When Cr4MoWS4Se8 in Cm is calculated with r2SCAN+rVV10 (remark: another spin order may be lower), the net moment is 8.00 μB per formula unit.
When chalcopyrite MnGeAs2 is calculated with revPBE (remark: in its own antiferromagnetic order), the net moment is 0.00 μB per formula unit.
We ran r2SCAN on hexagonal LuPdBe in P6_3/mmc and found that its magnetic moment is 0.00 μB per formula unit.
We ran r2SCAN on tetragonal Tl2ZnSnS4 in I-42m and found that its total magnetic moment is 0.00 μB per formula unit.
We ran r2SCAN on orthorhombic Hf2CuSi4 in Cmcm and found that its magnetic moment per formula unit is 0.00 μB.
When LiCu2AsSe4 in I-4 is calculated with r2SCAN, the total magnetic moment is 0.00 μB per formula unit.
When orthorhombic Li4CoN2 in Immm is calculated with optB86b-vdW (remark: another spin order may be lower), the net moment is 1.84 μB per formula unit.
When hexagonal Sc3Os3BeGe2 in P-62m is calculated with r2SCAN, the net magnetic moment is 0.00 μB per formula unit.
When spinel LiTi2O4 is calculated with PBE, the magnetic moment is 0.00 μB per formula unit.
When monoclinic Au4Zn in C2/m is calculated with r2SCAN, the magnetic moment is 0.00 μB/formula unit.
We ran r2SCAN+U on orthorhombic W3O8 in Pbam and found that its total spin moment per formula unit is 0.00 μB.
We ran r2SCAN on monoclinic Tl2FePu3O12 in C2/m and found that its total magnetic moment is 10.00 μB per formula unit.